Calculated properties

Within DFT (r2SCAN), FeIr₄Zn₂Ge (iron iridium zinc germanide) [No. 123] is found to have an absolute local spin moment on Fe including SOC of 3.45 Bohr magnetons, an absolute local spin moment on Ir including SOC of 0.27 Bohr magnetons and a total spin moment (SOC included) of 4.46 μB per formula unit. La₂Te₂S [No. 72] was studied in r²SCAN+rVV10, where its splitting of the top two valence bands equals 0.31 eV. the Au-Pb-Bi compound AuPbBi [No. 156] (constrained to the AuSnBi lattice) was studied in DFT-PBEsol, where its lowest optical phonon frequency at Γ (imaginary shown as negative) equals 80.59 cm^-1. Positive charge carriers (holes) in Sn₂Zn₂Sb₃P [No. 5] was studied in HSE06 with spin–orbit coupling, where its S (300 K, doping 1e+18 cm⁻³) equals 327 uV/K, its S (300 K, doping 1e+19 cm⁻³) equals 159 uV/K and its S (300 K, doping 1e+20 cm⁻³) equals 69 uV/K. Mg on InP(001) was studied in r²SCAN with HSE06 band edges (remark: this method failed a lab check: a barrier's change between two contacts on one III–V crystal; this method failed a lab check: a barrier's change between two nitrides or other such compounds on Si or Ge), where its electron barrier height equals -0.01 eV and its hole barrier height equals 1.34 eV. BaAgSn₂S₄ (barium silver tin sulfide) [No. 63] was studied in r²SCAN+rVV10, where its average net Bader charge per Ag atom equals 0.32 e, its average net Bader charge per Ba atom equals 1.48 e, its average net Bader charge per Sn atom equals 1.20 e and its average net Bader charge per S atom equals -1.05 e. Tl₆SnBr₈ (thallium tin bromide) [No. 148] was studied in r²SCAN+rVV10, where its bulk elastic modulus equals 21 GPa. Within hybrid DFT (HSE06), Te on Al's site in BaAl2Te4 [P4/nbm] (site 2d at 0.75 0.25 0.5) is found to have an ε(+2/+1) − Ev of 0.03 eV, an Ec − ε(+2/+1) of 2.22 eV, an ε(+1/0) − Ev of 1.10 eV, a donor ionization energy (+1/0) of 1.15 eV, an acceptor ionization energy (0/-1) of 1.46 eV and an Ec − ε(0/-1) of 0.80 eV. Sr₂GeS₈O₂₈ [No. 14] was studied in r²SCAN with spin–orbit coupling, where its hole-band spin splitting equals 0.00 meV, its valence-band spin-splitting coefficient α equals 0.00 eV Å, its conduction band spin-splitting energy equals 0.00 meV and its spin-splitting coefficient α for conduction electrons equals 0.00 eV Å. Within DFT (r2SCAN), YRh2B [P6222] is found to have a free-carrier plasma energy without interband screening of 2.65 eV, a lowest unscreened intraband plasma energy over electric-field directions of 2.44 eV, a first (lowest) plasmon energy of 11.27 eV, a solar absorptance αs (opaque) of 46 %, a luminous transmittance of a 10 nm thick film of 25 % and a bandwidth of hyperbolic dispersion of 0.00 eV. Within DFT (r2SCAN), Ti6CN2 [C2/m] is found to have a shear modulus of 120 GPa and an elastic modulus of 296 GPa. SrMgSb (strontium magnesium antimonide) [No. 139] was studied in DFT (r2SCAN), where its formation energy equals -0.87 eV/atom. Bi₂TeO₆ [No. 64] was studied in DFT (r2SCAN), where its Δa/a0 in percent at a ΔV/V0 of 1% equals 0.26, its percent change in lattice parameter b per 1% change in volume equals 0.60 and its % change in c per 1% change in cell volume equals 0.14. A neutral N vacancy (site 5 of 5) in Ga2Al3N5 [R3m] (40-atom cell) was studied in DFT (r2SCAN) (remark: doubtful: the moment doesn't fit the electron count, so bands are partly filled on this k-mesh), where its net spin magnetic moment per cell equals 0.594 Bohr magnetons and its largest local magnetic moment (spin contribution) equals 0.023 Bohr magnetons. Na₄BaBr₆ (sodium barium bromide) [No. 63] was studied in r²SCAN+rVV10 shifted to the HSE06 gap, where its static refractive index n(0) equals 1.74, its optical dielectric constant equals 3.02, its optical constant n at 589 nm equals 1.77, its long-wavelength birefringence equals 0.016, its birefringence (λ = 589 nm) equals 0.017 and its Abbe number Vd equals 36. GaCuSeS [No. 9] was studied in DFT (r2SCAN) (remark: signs depend on the cell's orientation), where its clamped-ion electro-optic coefficient r51 equals 1.98 pm/V, its clamped-ion electro-optic coefficient r13 equals 1.97 pm/V, its clamped-ion electro-optic coefficient r42 equals -1.81 pm/V, its clamped-ion electro-optic coefficient r23 equals -1.80 pm/V, its clamped-ion electro-optic coefficient r53 equals 0.87 pm/V and its clamped-ion electro-optic coefficient r31 equals 0.84 pm/V. A randomly substituted solid solution of SrₓCa₁₋ₓWO₄ (x = 0.9) [No. 88] was studied in hybrid DFT (HSE06), where its theoretical electronic band gap equals 6.03 eV. Within r²SCAN with spin–orbit coupling, the Y-Ti-Fe compound Y₃TiFe₈ [No. 160] is found to have a magneto-crystalline anisotropy energy E_MCA of 0.0028 meV per magnetic atom and a spin-only magnetisation of 0.84 T. Within hybrid DFT (HSE06), MgGeAs₂ (magnesium germanium arsenide) [No. 122] (at a pressure of 3 GPa) is found to have a theoretical direct band gap of 1.786 eV. WKO₂F₃ [No. 74] was studied in r²SCAN shifted to the HSE06 gap, where its static refractive index n(0) equals 1.64, its optical dielectric constant equals 2.68, its optical constant n at 589 nm equals 1.66, its long-wavelength birefringence equals 0.215, its birefringence (λ = 589 nm) equals 0.234 and its Abbe number Vd equals 44. Within DFT (r2SCAN), the Ca-Pd-Ga compound Ca₂PdGa₃ [No. 194] is found to have an electric field gradient Vzz at Ca of 1.12 ×10²¹ V/m², an EFG asymmetry (Ca) of 0.00, an absolute value of eQV_zz/h at the calcium nucleus of 1.11 MHz, a frequency of the uppermost Ca NQR line of 0.237 MHz, an electric field gradient Vzz at Pd of -1.29 ×10²¹ V/m² and an EFG asymmetry (Pd) of 0.00. Within DFT (r2SCAN), the Sc-Au-Zn compound Sc₅AuZn₄ [No. 123] is found to have an electronic density of states N(EF) with SO coupling of 0.70 per eV per atom. C4H10CdCl4F6N2 [C2/c] was studied in r²SCAN+rVV10, where its ratio of bulk to shear moduli (K/G) equals 2.24, its vl equals 3.36 km/s, its S-wave velocity VS equals 1.77 km/s, its average sound speed v_avg equals 1.98 km/s, its Debye temperature equals 259 K and its theoretical minimum κL equals 0.74 W/(m K). ZnInF3 [Pm-3m] was studied in DFT (r2SCAN), where its atomic volume equals 13.9 Å³ per atom. La₂FeGaO₆ (lanthanum iron gallium oxide) [No. 14] was studied in r²SCAN+U, where its average net Bader charge per La atom equals 2.16 e, its average net Bader charge per Fe atom equals 1.91 e, its average net Bader charge per Ga atom equals 1.99 e and its average net Bader charge per O atom equals -1.37 e. YIr₃B₄ (yttrium iridium boride) [No. 176] was studied in DFT (r2SCAN), where its formation energy equals -0.55 eV/atom. Within r²SCAN+rVV10, NdRbGeS₄ [No. 11] is found to have a hole effective mass along b of 0.33 m_0, a hole effective mass at 5° from the a axis of 4.4 m_0 and a hole effective mass at 5 degrees from the direction perpendicular to the ab plane of 12 m_0. CaWO₄ (calcium tungstate) [No. 141] was studied in hybrid DFT (HSE06), where its theoretical direct band gap equals 5.928 eV. a Ba₂ZnN₂(110)/rhombohedral Al₂O₃(01-12) junction was studied in r²SCAN+rVV10, where its interfacial work of separation equals 1.03 J/m^2, its shortest interatomic distance across the interface equals 1.91 Å and its interface dipole (ID) equals -2.16 eV. ScUS₃ (scandium uranium sulfide) [No. 63] was studied in DFT (r2SCAN), where its largest spin magnetic moment in an atom-centered sphere equals 2.44 Bohr magnetons. KGaSi (potassium gallium silicide) [No. 194] was studied in DFT-PBEsol, where its lowest optical phonon frequency at Γ (imaginary shown as negative) equals 43.05 cm^-1, its directionally averaged lattice thermal conductivity κL at 300 K equals 7.286 W/(m K), its in-plane (⊥ c) lattice thermal conductivity at 300 K equals 9.958 W/(m K), its lattice contribution to the c-axis thermal conductivity at 300 K equals 1.942 W/(m K) and its average lattice thermal conductivity of the isotopically pure crystal at 300 K equals 7.637 W/(m K). Within r²SCAN+rVV10 shifted to the HSE06 gap, C₁₂H₁₄BrNO₂ [No. 4] is found to have a RI at 589 nm (vibration direction 38° from a) of 1.63, a refractive index for 589 nm light polarised parallel to the b-axis of 1.74 and a n (λ = 589 nm, E at 27° to c) of 1.91.